Crystal; Space group; Theory; Remark; Result
C15 NbCr2; Fd-3m; HISS; -; "volume of the conventional unit cell (Z = 8) 320.7 Å³; volume per atom 13.36 Å³"
monoclinic Hf₂TiO; Cc; PBEsol; -; "cell volume (Z = 4) 250.3 Å³; volume per atom 15.64 Å³"
Zr3Ga3Al; C2/m; r2SCAN; -; "volume of the unit cell 520.2 Å³; number of atoms in the cell 28"
tetragonal Ga₅As₄Sb; I4̄m2; PBEsol; -; "unit-cell volume 475.6 Å³; number of atoms in the cell 20; volume per atom 23.78 Å³"
LaMgAg; P-62m; r2SCAN; -; unit cell volume (9 atoms) 236.4 Å³
orthorhombic ZrCu₂Si₂; Fmmm; r2SCAN; -; conventional cell volume (Z = 4) 284.9 Å³
rhombohedral TiMo₂B₆; R3̄m; r2SCAN; -; cell volume V (hexagonal axes, 27 atoms) 234.1 Å³
NaSc3Ga4Hf2N10; R3m; r2SCAN; -; "cell volume V (hexagonal axes) 707.4 Å³; number of formula units Z 3"
monoclinic MgTl₂SiTe₃Se; Cm; PBEsol; -; "unit-cell volume (16 atoms) 467.7 Å³; volume per atom 29.23 Å³"
monoclinic Co₂Ni₃Cu₂; Cm; PBEsol; -; "volume of the unit cell 149.0 Å³; number of formula units Z 2; volume per atom 10.64 Å³"
tetragonal NiCrF₆; I4/m; HSE06; -; "unit-cell volume (Z = 2) 213.8 Å³; volume per atom 13.36 Å³"
tetragonal AuZn₂Pd; P4/mmm; PET-MAD-S 1.6 (machine-learned potential); doubtful: it relaxed to a cell whose proportions differ from the given one's by over 8%; "volume of the conventional unit cell 59.17 Å³; number of atoms in the cell 4"
rhombohedral Sn₂BiSb; R3̄m; r2SCAN+rVV10; -; cell volume V (hexagonal axes, Z = 3) 355.6 Å³
Ca11LaCd10As9Se9; Cm; r2SCAN+rVV10; -; "cell volume (80 atoms) 2034 Å³; volume per atom 25.43 Å³"
TaW3; Pm-3m; PBEsol; -; "unit cell volume (Z = 1) 66.04 Å³; volume per atom 16.51 Å³"
orthorhombic Pd₇Se₄; P2₁2₁2; HSE06; -; "unit cell volume 382.6 Å³; number of formula units Z 2; volume per atom 17.39 Å³"